DFT results

At the r2SCAN+U level, FrBa2Co2F9 (R3m) shows a mean Bader basin volume (Fr) of 30.1 Å³, a mean Bader basin volume (Ba) of 23.4 Å³, a mean Bader basin volume (Co) of 9.3 Å³ and a mean Bader basin volume (F) of 13.6 Å³.